Simulation summary

K2CuBr3 (Pnma) was studied in r2SCAN+rVV10, where its maximum phonon wavenumber equals 180 cm^-1, its zone-center wavenumber νLO of the highest longitudinal mode equals 180 cm^-1, its DOS-weighted average phonon frequency ωav equals 101 cm^-1, its Debye temperature θD from the average phonon frequency equals 194 K, its largest phonon DOS gap equals 0 cm^-1 and its E_ZPE equals 18.8 meV per atom.
Within r2SCAN+U, CuCo(PO₄)₂ (P2₁/m, monoclinic) is found to have a size of the Co NMR quadrupolar coupling CQ of 151 MHz and a frequency of the uppermost Co NQR line of 30.5 MHz.
Within r2SCAN, NaIr3B2 (P6/mmm) is found to have a reflectivity (450 nm) of 42 %, a reflectivity (550 nm) of 34 %, a reflectivity (633 nm) of 42 % and a reflectivity (650 nm) of 46 %.
Sn vacancy in stannite Cu2CdSnS4 (I-42m) was studied in r2SCAN with HSE06 band edges, where its ε(+1/+2) − Ev equals 0.26 eV and its Ec − ε(+1/+2) equals 0.81 eV.